## ScInZnSe<sub>3</sub> (scandium indium zinc selenide) in Cmcm, orthorhombic
r2SCANh results
unit cell volume (24 atoms): 597.8 Å³
volume per atom: 24.91 Å³

## CrB-type MoB
PET-OMat-S (machine-learned potential) results
unit cell volume: 83.06 Å³
number of atoms in the cell: 8
volume per atom: 10.38 Å³

## Na2(IO3)(OH) in Pmn21
r²SCAN results
unit-cell volume: 213.1 Å³
number of atoms in the cell: 16
volume per atom: 13.32 Å³

## Ca<sub>2</sub>MgP<sub>2</sub> (calcium magnesium phosphide) in Cmc2<sub>1</sub>, orthorhombic
r2SCAN+rVV10 results
cell volume: 466.6 Å³
number of atoms in the cell: 20

## TaNb<sub>2</sub>C<sub>3</sub> (tantalum niobium carbide) in C2/m, monoclinic
r²SCAN results
volume of the unit cell: 269.0 Å³
number of atoms in the cell: 24

## CSi<sub>2</sub>O<sub>6</sub> in C2, monoclinic
SevenNet-l3i5 (machine-learned potential) results
cell volume V (Z = 2): 193.8 Å³
volume per atom: 10.77 Å³

## NaInO<sub>2</sub> (sodium indium oxide) in R-3m, rhombohedral
vdW-DF2 results
unit-cell volume (hexagonal axes): 160.6 Å³
number of formula units Z: 3

## K<sub>2</sub>SrPbSi<sub>2</sub>O<sub>7</sub> in P3, trigonal
vdW-DF3-opt1 results
volume of the unit cell: 213.3 Å³
number of atoms in the cell: 13